{"compound": "CsTl2NbSe4", "space_group": "I-42m", "method": "r2SCAN+rVV10", "calculated minimum direct band gap [eV]": 2.27}